Computed values

Q: What does r²SCAN+rVV10 give for K3AcBi2S6 (space group C2/m) (at 300 K)?
A: The 50% quantile of the κ_L-weighted phonon frequency distribution for a 100 nm grain size is 46 1/cm and the 90% quantile of the κ_L-weighted phonon frequency distribution for a 100 nm grain size is 109 1/cm.

Q: What does r²SCAN+rVV10 give for CaO(100) covered by ZrTe2(0001)?
A: The shortest interatomic distance across the interface is 3.35 Å and the interfacial dipole shift is 0.659 eV.

Q: What does r²SCAN give for orthorhombic ruthenium ditelluride?
A: The 1D u_rms(Ru) at 298 K is 0.058 Å and the 1D u_rms(Te) at 298 K is 0.062 Å.

Q: What does r²SCAN give for FeAuF6 (space group R-3) (+0.8% biaxial strain in the (10-10) plane)?
A: The maximum site-projected spin moment is 3.990 Bohr magnetons, the E(ε) − E(0) is 0.337 meV per atom and the average in-plane normal stress (+ tensile, − compressive) is 0.500 GPa.